DFT (r2SCAN) run on LaMg7Al5 (space group Imm2) finished: energy above hull = 26 meV/atom, cohesive energy = 2.73 eV/atom, states at Fermi level = 0.40 per eV per atom, unenhanced Sommerfeld coefficient = 12.2 mJ/(mol K²), density = 2.71 g/cm³
DFT (r2SCAN) run on Y3MgRu (space group Fmmm) finished: energy above hull = 30 meV/atom, cohesive energy = 4.30 eV/atom, states at Fermi level = 0.93 per eV per atom, unenhanced Sommerfeld coefficient = 10.95 mJ/(mol K²), density = 4.97 g/cm³